First-principles data

Task: estimate the DFT (r2SCAN) result for Tc2Be in I4/mmm.
Answer: conventional cell volume 73.92 Å³, number of atoms in the cell 6 and volume per atom 12.32 Å³

Task: estimate the SevenNet-l3i5+D3(BJ) (machine-learned potential) result for MgSi2O5 in Cmcm.
Answer: volume of the unit cell (32 atoms) 305.7 Å³